First-principles data

With GGA-PBEsol, we obtain for rhombohedral InYSTe [R3m] a cell volume V (hexagonal axes) of 343.1 Å³ and a number of atoms in the cell of 12.
With GGA-PBEsol, we obtain for Hf3RhCo2 [Cmmm] a unit-cell volume (12 atoms) of 187.1 Å³ and a volume per atom of 15.59 Å³.
With GGA-PBEsol, we obtain for rhombohedral ZrHfCO [R3m] a volume of the unit cell (hexagonal axes) of 147.7 Å³ and a number of atoms in the cell of 12.
Calculations on trigonal Cu₃Ag₂Co [P3̄m1] with MACE-MPA-0 (machine-learned potential) yield a unit cell volume (Z = 1) of 84.22 Å³ and a volume per atom of 14.04 Å³.
With GGA-PBEsol, we obtain for monoclinic Sn₅Y₄Ge [C2/m] a unit cell volume of 511.8 Å³ and a number of formula units Z of 2.
Calculations on triclinic C₁₄H₁₂N₂O₃S [P1̄] with r2SCAN+rVV10 yield a unit cell volume of 604.8 Å³ and a number of formula units Z of 2.
Calculations on rhombohedral Fe₄GeSi₃ [R3] with GGA-PBEsol yield a unit cell volume (hexagonal axes) of 264.7 Å³ and a number of formula units Z of 3.
Calculations on cubic EuF₂ with GGA-PBEsol yield a conventional cell volume of 190.2 Å³ and a number of formula units Z of 4.